{"formula": "FeCo4Ni2", "sg": "Cm, #8", "xc": "r2SCAN", "volume of the conventional unit cell [Å³]": 151.7, "number of atoms in the cell": 14}
{"formula": "V2O", "sg": "P-3m1", "xc": "SevenNet-l3i5 (machine-learned potential)", "remark": "doubtful: it relaxed to a cell whose proportions differ from the given one's by over 8%", "cell volume V (3 atoms) [Å³]": 38.51}
{"formula": "ScInSe2", "sg": "Cm, #8", "xc": "PBEsol", "volume of the unit cell (Z = 2) [Å³]": 194.1}
{"formula": "LaNbO4", "sg": "P-4m2", "xc": "SevenNet-0 (machine-learned potential)", "unit cell volume [Å³]": 75.50, "number of atoms in the cell": 6}